Li2ScNpF8 (space group C2, no. 5) by r2SCAN => magnitude of the spin contribution to the neptunium magnetic moment in the presence of SOC 3.32 Bohr magnetons, net spin magnetic moment including spin–orbit interaction 3.88 μB per formula unit